Task: estimate the HSE result for Ti4ZnCoN2 (Amm2).
Answer: conventional cell volume (16 atoms) 189.6 Å³

Q: What does r²SCAN+rVV10 give for C₇H₉N₃O₂ (#2)?
A: The cell volume V is 375.5 Å³, the number of formula units Z is 2 and the volume per atom is 8.940 Å³.

Task: estimate the HSE06+D3(BJ) result for Al₅N₄ (#166).
Answer: cell volume V (hexagonal axes) 238.1 Å³ and number of formula units Z 3

Task: estimate the GGA-PBEsol result for CdHgSe2 (P-4m2).
Answer: cell volume 114.5 Å³ and number of formula units Z 1

Task: estimate the r²SCAN result for Gd3Tl7 (Cmmm).
Answer: volume of the unit cell 541.0 Å³ and number of formula units Z 2

Task: estimate the GGA-PBE result for β-PbLi (#221).
Answer: unit-cell volume (Z = 1) 45.58 Å³

Task: estimate the HSE result for Zn₂PbO₄ (#74).
Answer: conventional cell volume (28 atoms) 344.1 Å³

Task: estimate the r²SCAN+rVV10 result for C₆H₈CuIN₂ (#14).
Answer: unit-cell volume (Z = 4) 802.8 Å³ and volume per atom 11.15 Å³

Task: estimate the HSEsol result for MgCd2ZnSe4 (P-42m).
Answer: volume of the conventional unit cell 207.3 Å³ and number of atoms in the cell 8

Q: What does GGA-PBE give for Al₄Pt₂Ir (#8)?
A: The unit cell volume (14 atoms) is 247.1 Å³ and the volume per atom is 17.65 Å³.

Q: What does OFR2 give for L12 Pt₃Ti?
A: The unit-cell volume is 59.64 Å³ and the number of atoms in the cell is 4.

Task: estimate the DFT-LDA result for arsenic (As) (#164) (remark: doubtful: it relaxed to a cell whose proportions differ from the given one's by over 8%).
Answer: conventional cell volume (2 atoms) 45.05 Å³ and volume per atom 22.52 Å³

Q: What does GGA-PBEsol give for Ga₄AsSb₃ (#160)?
A: The volume of the unit cell (hexagonal axes, 24 atoms) is 649.6 Å³.

Task: estimate the BEEF-vdW result for PtTiSSe₃ (#156) (remark: doubtful: it relaxed to a cell whose proportions differ from the given one's by over 8%).
Answer: unit cell volume 142.2 Å³ and number of atoms in the cell 6

Q: What does HSE give for β-Mg2P2O7 (C2/m)?
A: The unit cell volume (Z = 2) is 235.4 Å³.

Task: estimate the GGA-PBE result for PbSi₃C₃Sn (#6).
Answer: unit-cell volume (Z = 2) 253.6 Å³